Calculated properties

Calculations on a film of SrMg (110) (Pm-3m) on ZnTe (110) (F-43m) with r2SCAN+rVV10 (remark: this method failed a lab check: work of separation) yield an ideal work of separation (W_sep) of 1.30 J/m^2.

Calculations on Fm-3m MnO(100) on Fm-3m PbSe(100) with r2SCAN+rVV10 yield an ideal work of separation (W_sep) of 0.72 J/m^2, a minimum distance across the interface d_min of 2.91 angstrom and an interfacial dipole of 0.03 eV.

With r2SCAN+rVV10, we obtain for a film of K2O (110) (Fm-3m) on Cu3NbSe4 (110) (P-43m) an ideal work of separation (W_sep) of 1.30 J/m^2, a minimum distance across the interface d_min of 1.79 angstrom and an interfacial dipole of -0.857 eV.

Calculations on Im-3m Mo(110) on I41/amd ScPO4(100), fit 2 with r2SCAN+rVV10 (remark: this method failed a lab check: work of separation) yield an ideal work of separation (W_sep) of 1.09 J/m^2.

With r2SCAN+rVV10, we obtain for a film of Sb2S3 (100) (Pnma) on BeTe (110) (F-43m) an ideal work of separation (W_sep) of 0.30 J/m^2, a minimum distance across the interface d_min of 2.16 angstrom and an interfacial dipole of -0.99 eV.

With r2SCAN+rVV10, we obtain for a film of CaS (100) (Fm-3m) on CdTe (100) (F-43m) an ideal work of separation (W_sep) of 0.433 J/m^2, a minimum distance across the interface d_min of 2.60 angstrom and an interfacial dipole of -1.15 eV.

With r2SCAN+rVV10, we obtain for C2/c Cu6Sn5(100) on R-3c ScBO3(10-14) (remark: this method failed a lab check: work of separation) an ideal work of separation (W_sep) of 0.65 J/m^2.

Calculations on a film of ZnWO4 (010) (P2/c) on InSe (0001) (P63/mmc) with r2SCAN+rVV10 yield an ideal work of separation (W_sep) of 0.300 J/m^2, a minimum distance across the interface d_min of 3.16 angstrom and an interfacial dipole of 0.0214 eV.